According to r2SCAN, the point defect Fe_i in tetragonal TaZr2C3 [I4/mmm] has an E_bind (single Fe interstitial) of -4.46 eV, a ΔV on adding one Fe atom of 18.0 Å³ and a change in the cell's net magnetic moment due to a single iron interstitial of 1.83 μB.